Simulation summary

Li4In3Ga (P4/mmm) was studied in DFT (PBEsol), where its unit cell volume equals 142.2 Å³ and its number of formula units Z equals 1.

Al3 La5 O18 Ti3 (P-1, triclinic) was studied in hybrid DFT (HSE06), where its unit cell volume (Z = 2) equals 673.4 Å³.

Within DFT (r2SCAN), Ta5Al4 (P63/mcm) is found to have a unit cell volume of 300.1 Å³ and a number of formula units Z of 2.

Within DFT (r2SCAN), N1 Ni6 Y3 (Pm-3m, cubic) is found to have a unit cell volume of 160.2 Å³, a number of formula units Z of 1 and a volume per atom of 16.02 Å³.

ScInN2 (P4/mmm) was studied in WC, where its unit cell volume equals 48.37 Å³ and its number of atoms in the cell equals 4.

Within DFT (PBE), NaHF2 (I4/m) is found to have a unit cell volume (Z = 8) of 580.8 Å³.

Cd1 In1 O4 Sc1 (R3m, rhombohedral) was studied in MACE-MPA-0 (machine-learned potential), where its unit cell volume (hexagonal axes, 21 atoms) equals 298.6 Å³ and its volume per atom equals 14.22 Å³.

Within DFT (PBEsol), NdRh2Pt3 (Cmmm) is found to have a unit cell volume (Z = 2) of 208.6 Å³.